## TaMo<sub>2</sub>Si<sub>2</sub>C<sub>5</sub> (space group P3m1, no. 156)
MACE-MPA-0 (machine-learned potential) results
lowest optical phonon at the zone centre (negative if imaginary): -101.0 cm⁻¹

## SrCaCd (space group P4/nmm, no. 129)
PBEsol results
lowest optical phonon at the zone centre (negative if imaginary): 56.83 cm⁻¹

## TiSiTa<sub>2</sub>C<sub>4</sub> (space group P2/m, no. 10)
PET-MAD-S 1.6 (machine-learned potential) results
lowest optical phonon at the zone centre (negative if imaginary): 79.56 cm⁻¹

## double perovskite Sr2AlTaO6 (space group Fm-3m)
r²SCAN+D3(BJ) results
lowest optical phonon at the zone centre (negative if imaginary): 41.90 cm⁻¹
mean electronic relative permittivity: 4.019
long-wavelength refractive index (mean over directions): 2.005
birefringence (extraordinary less ordinary index): 0.000

## Ra<sub>2</sub>YBiO<sub>6</sub> (space group C2/m, no. 12)
r²SCAN results
lowest optical phonon at the zone centre (negative if imaginary): 63.03 cm⁻¹
mean electronic relative permittivity: 4.423
long-wavelength refractive index (mean over directions): 2.103

## InGa<sub>4</sub>P<sub>5</sub> (space group I-4, no. 82)
PET-OMAD-S (machine-learned potential) results
lowest optical phonon at the zone centre (negative if imaginary): 88.13 cm⁻¹
mean lattice thermal conductivity at 300 K: 38.56 W/(m K)
lattice thermal conductivity across the c axis at 300 K: 39.30 W/(m K)
lattice thermal conductivity along the c axis at 300 K: 37.09 W/(m K)
mean lattice thermal conductivity at 300 K with a single isotope of each element: 39.93 W/(m K)

## AlCoIrNi (space group Pmmm)
SevenNet-0 (machine-learned potential) results
remark: doubtful: it relaxed to a cell whose proportions differ from the given one's by over 8%
lowest optical phonon at the zone centre (negative if imaginary): 102.5 cm⁻¹

## Mg2CdSe2Te (space group Cmc21), -2% uniaxial strain along [100]
r²SCAN results
lowest optical phonon at the zone centre (negative if imaginary): 41.00 cm⁻¹
mean electronic relative permittivity: 5.164
long-wavelength refractive index (mean over directions): 2.272

## TaNbRu<sub>3</sub> (space group Cmcm, no. 63)
PBEsol results
lowest optical phonon at the zone centre (negative if imaginary): 38.85 cm⁻¹

## Mg4ZnSe5 (space group R3m)
r²SCAN results
lowest optical phonon at the zone centre (negative if imaginary): 34.21 cm⁻¹
mean lattice thermal conductivity at 300 K: 13.86 W/(m K)
lattice thermal conductivity across the c axis at 300 K: 15.55 W/(m K)
mean lattice thermal conductivity at 300 K with a single isotope of each element: 14.87 W/(m K)

## Ni2Ge (space group P63/mmc), -2% biaxial strain in the (0001) plane
PET-OMat-S (machine-learned potential) results
lowest optical phonon at the zone centre (negative if imaginary): 90.19 cm⁻¹

## TiPtZnIn (space group F-43m, no. 216), lattice fixed to that of TiNiZnIn
MACE-MPA-0 (machine-learned potential) results
lowest optical phonon at the zone centre (negative if imaginary): 123.2 cm⁻¹

## In<sub>4</sub>AlSb<sub>3</sub>P<sub>2</sub> (space group Cm, no. 8), biaxially strained by +1% in the (001) plane
PBEsol results
lowest optical phonon at the zone centre (negative if imaginary): 38.42 cm⁻¹

## TiSnSe4 (space group C2/m), -1.2% biaxial strain in the (100) plane
LDA results
lowest optical phonon at the zone centre (negative if imaginary): 43.04 cm⁻¹

## methane (space group I-43m, no. 217), P = 1 GPa
rVV10 results
remark: doubtful: the pseudopotential, basis or grid may have caused an error
lowest optical phonon at the zone centre (negative if imaginary): 213.6 cm⁻¹

## GaAsO4 (space group C2221)
PBEsol results
lowest optical phonon at the zone centre (negative if imaginary): 64.10 cm⁻¹

## MgCdSe<sub>2</sub> (space group P-4m2, no. 115)
vdW-DF-C09 results
lowest optical phonon at the zone centre (negative if imaginary): 37.14 cm⁻¹

## ZnZr<sub>3</sub>N<sub>4</sub> (space group I4/mmm, no. 139)
PBEsol results
lowest optical phonon at the zone centre (negative if imaginary): 116.7 cm⁻¹
resistivity from phonons at 300 K (in the basal plane): 20.55 μΩ cm
resistivity from phonons at 300 K (along c): 53.71 μΩ cm
electron-phonon coupling constant λ: 0.673
electrons' mean free path at 300 K: 5.095 nm

## Ni<sub>9</sub>InSb<sub>2</sub> (space group P-3m1, no. 164)
PBEsol results
lowest optical phonon at the zone centre (negative if imaginary): 97.86 cm⁻¹

## C15 TiCr<sub>2</sub>
optB86b-vdW results
lowest optical phonon at the zone centre (negative if imaginary): 228.7 cm⁻¹

## V<sub>4</sub>CrFe (space group P4/mmm, no. 123), biaxially strained by +1% in the (001) plane
r²SCAN results
lowest optical phonon at the zone centre (negative if imaginary): 107.6 cm⁻¹

## M-carbon (C)
PBEsol results
lowest optical phonon at the zone centre (negative if imaginary): 474.4 cm⁻¹

## Ba<sub>3</sub>Se<sub>2</sub>Te (space group P-3m1, no. 164)
r²SCAN results
lowest optical phonon at the zone centre (negative if imaginary): 57.16 cm⁻¹
mean lattice thermal conductivity at 300 K: 4.644 W/(m K)
lattice thermal conductivity across the c axis at 300 K: 4.489 W/(m K)
lattice thermal conductivity along the c axis at 300 K: 4.953 W/(m K)
mean lattice thermal conductivity at 300 K with a single isotope of each element: 4.731 W/(m K)

## NaInSe2 (space group P-3m1)
PBEsol results
lowest optical phonon at the zone centre (negative if imaginary): 99.46 cm⁻¹
mean lattice thermal conductivity at 300 K: 1.941 W/(m K)
lattice thermal conductivity across the c axis at 300 K: 2.305 W/(m K)
lattice thermal conductivity along the c axis at 300 K: 1.212 W/(m K)
mean lattice thermal conductivity at 300 K with a single isotope of each element: 1.950 W/(m K)

## MgAuIn (space group F-43m)
HSE06 results
lowest optical phonon at the zone centre (negative if imaginary): 124.2 cm⁻¹

## ZrNbAl4 (space group F-43m), +1% biaxial strain in the (001) plane, other dimensions held
HSE06 results
lowest optical phonon at the zone centre (negative if imaginary): 131.2 cm⁻¹

## C<sub>2</sub>HgN<sub>2</sub>S<sub>2</sub> (space group P2<sub>1</sub>/c, no. 14), lattice fixed to that of C<sub>2</sub>HgN<sub>2</sub>Se<sub>2</sub>
rVV10 results
lowest optical phonon at the zone centre (negative if imaginary): 18.28 cm⁻¹

## Ga<sub>2</sub>AlNAs<sub>2</sub> (space group P-3m1, no. 164)
PET-OMAD-S (machine-learned potential) results
lowest optical phonon at the zone centre (negative if imaginary): -134.3 cm⁻¹

## barium aluminum tantalate (space group Fm-3m, no. 225), P = 4 GPa
LDA results
lowest optical phonon at the zone centre (negative if imaginary): 145.6 cm⁻¹
mean electronic relative permittivity: 4.713
long-wavelength refractive index (mean over directions): 2.171
birefringence (extraordinary less ordinary index): 0.000

## L12 ZrRh<sub>3</sub>, biaxially strained by +3.6% in the (111) plane
PET-MAD-S 1.6 (machine-learned potential) results
lowest optical phonon at the zone centre (negative if imaginary): 111.3 cm⁻¹

## zinc blende gallium antimonide, +4.5% [110]/[001] shear strain
PBEsol results
lowest optical phonon at the zone centre (negative if imaginary): 214.2 cm⁻¹

## HfSnGe2O8 (space group Imm2)
r²SCAN results
lowest optical phonon at the zone centre (negative if imaginary): 68.20 cm⁻¹